{"compound": "calcium metaphosphate (CaP2O6)", "space_group": "Cc", "method": "DFT (r2SCAN)", "theoretical band gap [eV]": 6.52}
{"compound": "Ba5Sr2Ta3O15", "space_group": "I4", "method": "hybrid DFT (HSE06)", "theoretical band gap [eV]": 0.00}